Computed values

Crystal; Space group; Theory; Result
Cu6Ca2Ge5; I4/mmm, no. 139; r2SCAN; worst-axis ρ_0λ 19.0 ×10⁻¹⁶ Ω m²
TaZrK2N6; I4/mmm, no. 139; r2SCAN+SOC; computed E_g 0.00 eV
Y3ON; C2/m, no. 12; r2SCAN; "modulus of elasticity in shear 60 GPa; Young modulus 152 GPa"
ordered Sr0.5Ca0.5Al2; F-43m, no. 216; r2SCAN, from the Fermi surface; average plasma frequency ω_p 5.62 eV